Simulation summary

paraelectric TaLiO₃
functional: HSE
conventional cell volume (hexagonal axes): 317.1 Å³
number of atoms in the cell: 30
volume per atom: 10.57 Å³

PbCdAg₂O₄ in I-42m
functional: BEEF-vdW
conventional cell volume: 291.9 Å³
number of atoms in the cell: 16
volume per atom: 18.24 Å³

Sb₂S₃ in R-3c
functional: HSE
conventional cell volume (hexagonal axes): 880.8 Å³
number of formula units Z: 6

Pd₈Sc₂As in P4/mmm
functional: r²SCAN
conventional cell volume (11 atoms): 174.6 Å³

Nb₄S₅Se₃ in P3m1
functional: GFN1-xTB (tight binding)
conventional cell volume (12 atoms): 197.8 Å³

Sn2VTe4 in P-1
functional: r²SCAN
conventional cell volume: 211.0 Å³
number of formula units Z: 1

MnTe in R-3m
functional: SevenNet-l3i5 (machine-learned potential)
conventional cell volume (hexagonal axes, 6 atoms): 142.9 Å³

beta-HfBaP₂O₈
functional: HSE
conventional cell volume: 180.3 Å³
number of formula units Z: 1